| crystal | space group | theory | result |
|---|---|---|---|
| Ru2MnSi | P4/mmm | DFT (r2SCAN) | field gradient Vzz (Ru) -1.62 ×10²¹ V/m²; field gradient's asymmetry (Ru) 0.03; quadrupole coupling size (Ru) 18.1 MHz; highest NQR line (Ru) 5.41 MHz; field gradient Vzz (Mn) -1.92 ×10²¹ V/m²; field gradient's asymmetry (Mn) 0.00 |
| GeSb$_{2}$Se$_{4}$ | #160 | r2SCAN+rVV10 | field gradient Vzz (Ge) -2.68 ×10²¹ V/m²; field gradient's asymmetry (Ge) 0.00; quadrupole coupling size (Ge) 12.7 MHz; highest NQR line (Ge) 2.11 MHz |
| MnAgNa₂Br₆ | P1 | r2SCAN+U+rVV10 | field gradient Vzz (Ag) -1.57 ×10²¹ V/m²; field gradient's asymmetry (Ag) 0.20; field gradient Vzz (Mn) -0.89 ×10²¹ V/m²; field gradient's asymmetry (Mn) 0.22; quadrupole coupling size (Mn) 7.14 MHz; highest NQR line (Mn) 2.12 MHz |
| CaAg8In4 | I4/mmm | DFT (r2SCAN) | field gradient Vzz (In) -4.70 ×10²¹ V/m²; field gradient's asymmetry (In) 0.49; quadrupole coupling size (In) 87.7 MHz; highest NQR line (In) 14.3 MHz |
| Nb$_{2}$Au$_{2}$Al | #65 | DFT (r2SCAN) | field gradient Vzz (Nb) -3.68 ×10²¹ V/m²; field gradient's asymmetry (Nb) 0.69; quadrupole coupling size (Nb) 28.5 MHz; highest NQR line (Nb) 4.56 MHz; field gradient Vzz (Al) 2.07 ×10²¹ V/m²; field gradient's asymmetry (Al) 0.04 |
| Li$_{5}$TaO$_{5}$ | #12 | DFT (r2SCAN) | field gradient Vzz (Ta) 17.6 ×10²¹ V/m²; field gradient's asymmetry (Ta) 0.23; quadrupole coupling size (Ta) 1348 MHz; highest NQR line (Ta) 287 MHz |
| Sr$_{4}$CaAg$_{2}$ | #11 | DFT (r2SCAN) | field gradient Vzz (Ca) -0.81 ×10²¹ V/m²; field gradient's asymmetry (Ca) 0.60; quadrupole coupling size (Ca) 0.802 MHz; highest NQR line (Ca) 0.165 MHz |
| scheelite-type LuVO$_{4}$ | - | DFT (r2SCAN) | field gradient Vzz (Lu) -6.83 ×10²¹ V/m²; field gradient's asymmetry (Lu) 0.00; quadrupole coupling size (Lu) 576 MHz; highest NQR line (Lu) 123 MHz; field gradient Vzz (V) 5.57 ×10²¹ V/m²; field gradient's asymmetry (V) 0.00 |